DFT results

Zr2CuSi2 (C2/m) by r²SCAN → magnetic moment 0.00 μB per formula unit
NaCl-type scandium monocarbide by r²SCAN → total magnetic moment per formula unit 0.00 μB
VCo6PO12 (P1) by r²SCAN (remark: another spin order may be lower) → net moment 16.0 μB/formula unit
Cr2RhAu5 (I4/mmm) by r2SCAN+rVV10 (remark: another spin order may be lower) → net magnetic moment per formula unit 8.29 μB
YPt4Al4 (R-3m) by r²SCAN → net magnetic moment 0.00 μB per formula unit
Co7Ir (P4/mmm) by r²SCAN (remark: doubtful: it relaxed to a cell whose proportions differ from the given one's by over 8%; another spin order may be lower) → magnetic moment per formula unit 14.55 μB
LiWO3(OH)·H2O (P21) by r2SCAN+rVV10 → net moment per formula unit 0.00 μB
YFeTl5 (I4/mmm) by PBEsol → net moment per formula unit 0.00 μB